Calculated properties

| Formula | Space group | Functional | Result |
|---|---|---|---|
| AuRb₄Br₃ | Cmmm | PET-OMAD-S (machine-learned potential) | unit cell volume (16 atoms) 645.4 Å³ |
| MgS | P4₂/mnm | PET-OMAD-S (machine-learned potential) | unit cell volume 187.9 Å³; number of atoms in the cell 8 |
| BiLiSe₂ | I4₁/amd | r²SCAN+rVV10 | unit cell volume (16 atoms) 385.0 Å³ |
| MoSnO₂ | P3m1 | rev-vdW-DF2 | unit cell volume (4 atoms) 54.12 Å³ |
| InGa2AlO6 | R3 | MACE-MPA-0+D3(BJ) (machine-learned potential) | unit cell volume (hexagonal axes) 304.8 Å³; number of formula units Z 3 |
| Cs2TaBiO6 | Fm-3m | PBEsol | unit cell volume (Z = 4) 594.0 Å³ |
| Rh₄Y₃P₄ | Immm | r2SCAN | unit cell volume 361.7 Å³; number of atoms in the cell 22 |
| KGaGe2Se6 | P1 | r2SCAN | unit cell volume 281.2 Å³; number of formula units Z 1 |
| Ba3SrS4 | Pm-3m | r2SCAN | unit cell volume 256.7 Å³; number of formula units Z 1 |
| MnP-type PtSi | - | r2SCAN | unit cell volume 120.8 Å³; number of formula units Z 4 |
| CsBa₃CN₅F₄ | P4̄2m | r²SCAN+rVV10 | unit cell volume (28 atoms) 527.2 Å³ |
| InAl₃Sb₄ | P4̄3m | LDA | unit cell volume 235.6 Å³; number of formula units Z 1 |
| Nb3ZrO8 | Cmmm | SevenNet-l3i5 (machine-learned potential) | unit cell volume (24 atoms) 260.3 Å³; volume per atom 10.84 Å³ |
| Cu7AlSe8 | C2 | r2SCAN | unit cell volume 656.6 Å³; number of formula units Z 2; volume per atom 20.52 Å³ |
| CaTiAl4 | P4/nmm | r2SCAN | unit cell volume 251.2 Å³; number of atoms in the cell 12 |
| ScGe₂SbTe₅ | P3m1 | rev-vdW-DF2 | unit cell volume (Z = 1) 262.4 Å³ |